Calculated properties

G0W0 from r²SCAN gives LiFeSi2O6 [C2] (start: r²SCAN) a G0W0 quasiparticle band gap (r2SCAN starting point) of 5.40 eV, a smallest same-spin direct gap from G0W0 on top of r²SCAN of 5.43 eV, a CBM spin splitting (G0W0, r²SCAN starting point) of 0.00 eV and a valence band edge spin splitting (G0W0 on r2SCAN) of 0.00 eV.